{"compound": "Li₂NiO₂", "space_group": "Immm", "method": "r2SCAN+rVV10", "volume of the conventional unit cell [Å³]": 91.10, "number of atoms in the cell": 10, "volume per atom [Å³]": 9.110}
{"compound": "ScTiAl₆", "space_group": "Fm3̄m", "method": "PET-OMAD-S (machine-learned potential)", "unit cell volume (32 atoms) [Å³]": 513.7}
{"compound": "BeHgMgSe₃", "space_group": "Imm2", "method": "r2SCAN meta-GGA", "volume of the unit cell [Å³]": 287.2, "number of atoms in the cell": 12}
{"compound": "NbSiC₂", "space_group": "P6₃mc", "method": "PET-MAD-S 1.6 (machine-learned potential)", "volume of the conventional unit cell (Z = 2) [Å³]": 98.01}
{"compound": "Ta₂Nb₂CN", "space_group": "P3̄m1", "method": "vdW-DF3-opt1", "volume of the conventional unit cell (6 atoms) [Å³]": 81.59, "volume per atom [Å³]": 13.60}
{"compound": "Ca₁₆AlV₁₅O₄₈", "space_group": "P1̄", "method": "r2SCAN+U", "unit cell volume (Z = 1) [Å³]": 856.0, "volume per atom [Å³]": 10.70}
{"compound": "ZnSnSeO₆", "space_group": "P312", "method": "DFT-LDA", "volume of the conventional unit cell [Å³]": 95.38, "number of formula units Z": 1}
{"compound": "Ta₆RhPt₅", "space_group": "Immm", "method": "GGA-PBEsol", "unit-cell volume [Å³]": 378.7, "number of atoms in the cell": 24, "volume per atom [Å³]": 15.78}
{"compound": "HfTiO4", "space_group": "I41md", "method": "GGA-PBEsol", "volume of the conventional unit cell [Å³]": 272.3, "number of atoms in the cell": 24}
{"compound": "ScRu₂Ga₂", "space_group": "P4/mbm", "method": "MACE-MPA-0 (machine-learned potential)", "unit cell volume (Z = 2) [Å³]": 154.7}
{"compound": "Zr2Ti2Ge3", "space_group": "C2/m", "method": "r2SCAN meta-GGA", "unit cell volume [Å³]": 285.0, "number of atoms in the cell": 14}
{"compound": "Sb₄Al₂P₃As₃", "space_group": "P3m1", "method": "PET-OMAD-S+D3(BJ) (machine-learned potential)", "volume of the conventional unit cell (12 atoms) [Å³]": 320.4}
{"compound": "Ti₅VRh₆", "space_group": "Immm", "method": "DFT-LDA", "volume of the unit cell [Å³]": 332.2, "number of atoms in the cell": 24}
{"compound": "TaNbAgF₁₂", "space_group": "P1", "method": "rev-vdW-DF2", "cell volume [Å³]": 219.5, "number of atoms in the cell": 15}
{"compound": "Ba2Cu2CS", "space_group": "P-6m2", "method": "GGA-PBEsol", "cell volume V (Z = 1) [Å³]": 119.3}
{"compound": "NiVTeS₃", "space_group": "P3", "method": "r2SCAN+rVV10", "volume of the unit cell (78 atoms) [Å³]": 1469}
{"compound": "Sr₂PdPt₃", "space_group": "R3̄m", "method": "GGA-PBEsol", "unit cell volume (hexagonal axes) [Å³]": 351.7, "number of formula units Z": 3, "volume per atom [Å³]": 19.54}
{"compound": "V2Mn", "space_group": "P-3m1", "method": "r2SCAN meta-GGA", "unit cell volume [Å³]": 72.64, "number of atoms in the cell": 6}
{"compound": "Ga5P2As3", "space_group": "R3m", "method": "MACE-MPA-0 (machine-learned potential)", "unit cell volume (hexagonal axes) [Å³]": 674.9, "number of formula units Z": 3}
{"compound": "InBAs₂", "space_group": "R3m", "method": "revPBE+D3(BJ)", "unit cell volume (hexagonal axes, 12 atoms) [Å³]": 244.5}
{"compound": "Cu₂GaAlSe₄", "space_group": "I4̄", "method": "r2SCAN meta-GGA", "cell volume [Å³]": 347.4, "number of formula units Z": 2}
{"compound": "NaZnInSeS₂", "space_group": "R3m", "method": "r2SCAN meta-GGA", "volume of the conventional unit cell (hexagonal axes) [Å³]": 386.6, "number of formula units Z": 3}
{"compound": "YRu₃B₂", "space_group": "P6/mmm", "method": "r2SCAN+rVV10", "volume of the conventional unit cell (Z = 1) [Å³]": 77.88}
{"compound": "rock-salt ScS", "space_group": "Fm-3m", "method": "GGA-PBEsol", "cell volume [Å³]": 136.8, "number of formula units Z": 4, "volume per atom [Å³]": 17.10}
{"compound": "ZrTiS4", "space_group": "R-3m", "method": "GGA-PBEsol", "unit cell volume (hexagonal axes, 18 atoms) [Å³]": 307.6}
{"compound": "Ag8CuIn3", "space_group": "P3m1", "method": "r2SCAN meta-GGA", "conventional cell volume (12 atoms) [Å³]": 225.7, "volume per atom [Å³]": 18.81}
{"compound": "Cu₄BiAsP₂S₄", "space_group": "Pm", "method": "PET-MAD-S 1.6 (machine-learned potential)", "unit-cell volume (12 atoms) [Å³]": 234.5}
{"compound": "In₂NP", "space_group": "R3̄m", "method": "GGA-PBEsol", "unit cell volume (hexagonal axes) [Å³]": 196.3, "number of formula units Z": 3}
{"compound": "CaAg₂Zn₂", "space_group": "I4/mmm", "method": "r2SCAN meta-GGA", "unit cell volume (10 atoms) [Å³]": 200.1}
{"compound": "Cd₄MgZnSe₅Te", "space_group": "Cm", "method": "DFT-LDA", "cell volume V [Å³]": 654.2, "number of atoms in the cell": 24, "volume per atom [Å³]": 27.26}
{"compound": "La₄IrSe₃", "space_group": "Cmmm", "method": "optB86b-vdW", "unit-cell volume [Å³]": 445.6, "number of atoms in the cell": 16, "volume per atom [Å³]": 27.85}
{"compound": "Ta2CS2", "space_group": "P-3c1", "method": "r2SCAN+rVV10", "unit cell volume (70 atoms) [Å³]": 1149}